Computed values

Fe4Co3 (space group I4/mmm) / DFT (r2SCAN) / magnetic polarization J: 2.48 T / spin polarization at the Fermi level: -26 %